Computed values

V4C3 [Cmmm], spin-orbit: if heavy by isotropic Eliashberg theory in r²SCAN → r2SCAN superconducting transition temperature from isotropic Eliashberg theory including any spin-orbit correction 2.4 K
Y2Ni [Pnma], spin-orbit: if heavy by isotropic Eliashberg theory in r²SCAN → r2SCAN superconducting transition temperature from isotropic Eliashberg theory including any spin-orbit correction 1.9 K
ScAsS [P3m1], spin-orbit: if heavy by isotropic Eliashberg theory in r²SCAN → r2SCAN superconducting transition temperature from isotropic Eliashberg theory including any spin-orbit correction 0.9 K